Simulation summary

- PtNiGe₂ (Pmc2₁): r²SCAN unit cell volume (8 atoms) 118.8 Å³
- Rh₂Sn (Pnma): PET-OMat-S (machine-learned potential) conventional cell volume 194.1 Å³, number of atoms in the cell 12
- ordered Hf₀.₅Ti₀.₅O₂ (P2/c): r²SCAN+rVV10 volume of the conventional unit cell 124.6 Å³, number of atoms in the cell 12, volume per atom 10.38 Å³
- BaCu (Cmcm): optB88-vdW volume of the unit cell (Z = 4) 255.1 Å³
- BaCa₂ZnF₈ (P1̄): r²SCAN cell volume (12 atoms) 178.6 Å³
- Bi2I5Br (P1): PET-OMAD-S+D3(BJ) (machine-learned potential) cell volume 294.7 Å³, number of atoms in the cell 8
- HfZrAu2 (Pmmm): GGA-PBEsol cell volume V 75.16 Å³, number of formula units Z 1
- TaNb₂MoAs₄ (Pmm2): r²SCAN unit cell volume (8 atoms) 137.4 Å³